{"compound": "SrRhPdSb2", "space_group": "P4/nmm", "method": "DFT (r2SCAN)", "4d-projected local density of states at the Fermi level per eV per strontium atom": 0.39, "4d-projected local density of states at the Fermi level per eV per rhodium atom": 0.94, "4d-projected local density of states at the Fermi level per eV per palladium atom": 0.22, "5s-projected local density of states at the Fermi level per eV per antimony atom": 0.052, "5p-projected local density of states at the Fermi level per eV per antimony atom": 0.45}